Computed values

| formula | space group | functional | remark | result |
|---|---|---|---|---|
| CdInPS | R3m | r²SCAN and r²SCAN+rVV10 | signs depend on the cell's orientation | electro-optic coefficient r$_{33}$ -3.09 pm/V; electro-optic coefficient r$_{22}$ 2.02 pm/V; electro-optic coefficient r$_{51}$ 1.56 pm/V; electro-optic coefficient r$_{13}$ 1.41 pm/V |
| C2H9Ag2N2S3Sb | Pc | r²SCAN and r²SCAN+rVV10 | signs depend on the cell's orientation | electro-optic coefficient r$_{23}$ 0.23 pm/V; electro-optic coefficient r$_{21}$ 0.17 pm/V; electro-optic coefficient r$_{33}$ 0.06 pm/V; electro-optic coefficient r$_{42}$ 0.02 pm/V |